DFT results

[vdW-DF2] Cl5 Ni1 Rb2 [I4mm, No. 107], (100) slab, 7.0 Å film: net moment = 0.12 μB/atom
[DFT (r2SCAN)] Cu1 Fe1 Hf2 [Fm-3m, No. 225]: net moment = 0.09 μB/atom
[DFT (r2SCAN)] Ba4 Pd1 Zn1 [C2/c, No. 15]: net moment = 0.00 μB/atom
[hybrid DFT (HSE06)] Fe1 Zn6 [Fm-3m, No. 225], spins ferromagnetic: net moment = 0.29 μB/atom
[DFT (r2SCAN)] Mg1 N4 Zr3 [I4/mmm, No. 139]: net moment = 0.00 μB/atom
[DFT (r2SCAN)] Fe1 Mn1 Pd4 [Cmmm, No. 65]: net moment = 0.00 μB/atom
[DFT (r2SCAN)] O3 Pb1 Tc1 [R-3c, No. 167]: net moment = 0.00 μB/atom
[r2SCAN+rVV10] Ce1 Cs3 S6 Sc2 [C2/m, No. 12]: net moment = 0.08 μB/atom